Calculated properties

Task: estimate the DFT (r2SCAN) result for La2Al3Ge4 [Cmce].
Answer: elastic tensor component C11 101 GPa, elastic tensor component C12 47.8 GPa, elastic tensor component C22 140 GPa, elastic tensor component C23 49.7 GPa and elastic tensor component C33 109 GPa

Task: estimate the r²SCAN+rVV10 result for a fcc Ni(111)/trigonal MgBr2(0001) junction.
Answer: closest atomic contact across the interface 2.87 angstrom and interface dipole 1.29 eV